## CuWO3F2 (P21/m)
PET-OMat-S (machine-learned potential) results
unit cell volume: 189.9 Å³
number of atoms in the cell: 14
volume per atom: 13.56 Å³

## AuAlSiSe4 (I-4)
r2SCAN meta-GGA results
unit cell volume: 339.5 Å³
number of atoms in the cell: 14

## Y2TiHf3Ir6 (Immm)
rVV10+SOC results
unit cell volume: 440.4 Å³
number of formula units Z: 2

## PdNiInBi (P4mm)
SevenNet-0 (machine-learned potential) results
unit-cell volume (Z = 1): 78.83 Å³
volume per atom: 19.71 Å³